First-principles data

BiSb3S6 in P21/m | AMSET without the carriers' screening of phonons (r2SCAN's bands fitted to HSE06's, with spin-orbit coupling) | electron mobility at 900 K (AMSET): 6 cm2/V·s | maximum n-type power factor at 900 K (AMSET): 2.9 μW/(cm K²) | S (AMSET, ne = 10¹⁹ cm⁻³, T = 900 K): -365 μV/K | ZT at optimal n-type doping (T = 900 K, assumed κL): 0.23 | second-best-axis μn at 900 K computed with AMSET: 5 cm2/V·s | 1/τ_POP (electrons, pure crystal, 900 K): 409.2 per ps
ZrGeO4 in I41/a | AMSET without the carriers' screening of phonons (r2SCAN's bands fitted to HSE06's, with spin-orbit coupling) | electron mobility at 900 K (AMSET): 2 cm2/V·s | maximum n-type power factor at 900 K (AMSET): 6.4 μW/(cm K²) | S (AMSET, ne = 10¹⁹ cm⁻³, T = 900 K): -537 μV/K | ZT at optimal n-type doping (T = 900 K, assumed κL): 0.51 | second-best-axis μn at 900 K computed with AMSET: 3 cm2/V·s | 1/τ_POP (electrons, pure crystal, 900 K): 461.9 per ps
RbMo2O4 in P1, temperature: 900, bands: hse06, carriers: electrons, doping: 19 | AMSET without the carriers' screening of phonons (r2SCAN's bands fitted to HSE06's, with spin-orbit coupling) | electron mobility at 900 K (AMSET): 1 cm2/V·s | second-best-axis μn at 900 K computed with AMSET: 0.0 cm2/V·s | ratio of POP to total scattering rate for electrons in the pristine crystal at T = 900 K: 95 % | 1/τ_POP (electrons, pure crystal, 900 K): 787.0 per ps | electron mobility at n = 10¹⁹ cm⁻³ and 900 K (AMSET): 1 cm2/V·s | σ (AMSET, ne = 10¹⁹ cm⁻³, T = 900 K): 2 S/cm
AgScTe2 in R3m, temperature: 900, bands: hse06, carriers: electrons, doping: 19 | AMSET without the carriers' screening of phonons (r2SCAN's bands fitted to HSE06's, with spin-orbit coupling) | electron mobility at 900 K (AMSET): 13 cm2/V·s | second-best-axis μn at 900 K computed with AMSET: 16 cm2/V·s | ratio of POP to total scattering rate for electrons in the pristine crystal at T = 900 K: 94 % | 1/τ_POP (electrons, pure crystal, 900 K): 193.9 per ps | electron mobility at n = 10¹⁹ cm⁻³ and 900 K (AMSET): 12 cm2/V·s | σ (AMSET, ne = 10¹⁹ cm⁻³, T = 900 K): 21 S/cm